Calculated properties

HSE06 with spin–orbit coupling run on Ba4VN4 (P-1), electrons finished: thermoelectric power at 900 K and a carrier density of 1e+18 cm⁻³ = -4 uV/K, thermoelectric power at 900 K and a carrier density of 1e+19 cm⁻³ = -40 uV/K, thermoelectric power at 900 K and a carrier density of 1e+20 cm⁻³ = -222 uV/K, thermoelectric power at 900 K and a carrier density of 1e+21 cm⁻³ = -124 uV/K
DFT (PBEsol) run on InGa₂AlO₆ (No. 15), (001) slab, film thickness 5.2 Å finished: CBM depth below vacuum = 5.23 eV
r²SCAN+rVV10 run on Cs₂Mn₃S₄ (No. 72) finished: bulk modulus B_0 = 32 GPa
DFT (r2SCAN) run on Al2Mo3O12 (Pbcn) finished: E_form = -2.46 eV/atom
hybrid DFT (HSE06) run on Zn2Ge2AsP3 (C2), (100) surface, ending in half a plane of P over ZnGe, from the bulk band edges finished: E_vac − E_VBM = 5.70 eV
DFT (r2SCAN) run on Mg₂Co₃Zn (No. 166) finished: real part of the dielectric function at 633 nm = -6.3, absorptive part ε_2 of the complex permittivity for 633 nm light = 18
DFT (r2SCAN) run on Cr₂MnAl (No. 99) finished: real part of the dielectric function at 633 nm = 8.6, absorptive part ε_2 of the complex permittivity for 633 nm light = 20
r²SCAN+U shifted to the HSE06 gap run on RbCaVF₆ (No. 74) finished: direct absorption edge (α = 1 μm⁻¹) = 6.05 eV, calculated absorption edge offset above E_g = 2.42 eV, direct absorption edge (α = 10 μm⁻¹) = 7.40 eV, absorption coefficient at 589 nm from direct transitions = 0.00 per μm, photovoltaic efficiency limit of a 0.5 μm film from direct optical transitions = 0.0 %
DFT (r2SCAN) run on kotoite-type trimagnesium diborate finished: E_form = -2.88 eV/atom
DFT (r2SCAN) run on ScNi₃Si₂ (No. 191) finished: EFG V_zz (Sc) = 0.83 ×10²¹ V/m², quadrupole asymmetry parameter for scandium = 0.00, Sc quadrupolar coupling constant C_Q (absolute value) = 4.43 MHz, highest pure quadrupole resonance frequency of scandium = 0.950 MHz, EFG V_zz (Ni) = -1.00 ×10²¹ V/m², quadrupole asymmetry parameter for nickel = 0.78
r²SCAN+rVV10 run on C₄H₄BaO₆ (barium tartrate) (No. 19) finished: electron effective mass m* = 4.40 m₀
r²SCAN+SOC run on Ag₂ZnAsS₄ (No. 82), Se on the As site, 1 of 4 replaced (remark: doubtful: the cells may differ in a second way, such as a distortion that only some of them made, so their differences needn't come from the stated change) finished: D(E) averaged from about 0.4 eV below to about 0.4 eV above E_F = 0.181 states/eV per atom
DFT (r2SCAN) run on Y₆CoNi (No. 26) finished: net magnetization = 0.060 T, spin polarization at E_F = 36 %
hybrid DFT (HSE06) run on In3Se (R-3m) finished: D(E) averaged from about 0.4 eV below to about 0.4 eV above E_F = 0.336 states/eV per atom
HSE06 with spin–orbit coupling run on Ba₂Ca(PO₄)₂ (No. 12), mobile electrons finished: (S²σ/τ)_max at T = 300 K = 3.4 ×10¹⁰ W/(m K² s), (S²σ/τ)_max at T = 600 K = 9.1 ×10¹⁰ W/(m K² s), (S²σ/τ)_max at T = 900 K = 16 ×10¹⁰ W/(m K² s)
DFT (r2SCAN) run on Y2MnS4 (Cmc21), (100) surface, ending in Y2MnS4 over Y2MnS4 finished: outward displacement of the outermost Y atoms relative to the slab centre = -0.19 angstrom, outward displacement of the outermost Mn atoms relative to the slab centre = -0.42 angstrom